## chalcopyrite AuInTe2
r2SCAN+rVV10 results
area-weighted mean surface energy from the Wulff construction: 0.33 J m-2
flatness of the equilibrium crystal habit: 1
elongation of the Wulff shape: 1.29
ECS sphericity: 0.91
E_f of a 5 nm nanoparticle: -0.154 eV per atom

## chalcopyrite CuGaTe2, face: (0 0 1)
r2SCAN+rVV10 results
area-weighted mean surface energy from the Wulff construction: 0.53 J m-2
dominant facet family's share of the equilibrium crystal shape (ECS) area: 53 %
flatness of the equilibrium crystal habit: 1
elongation of the Wulff shape: 1.11
ECS sphericity: 0.92
E_f of a 5 nm nanoparticle: -0.204 eV per atom

## HfZrC (Imma)
DFT-r2SCAN results
area-weighted mean surface energy from the Wulff construction: 2.074 J m-2
flatness of the equilibrium crystal habit: 1.01
elongation of the Wulff shape: 1
ECS sphericity: 0.90
E_f of a 5 nm nanoparticle: -0.460 eV per atom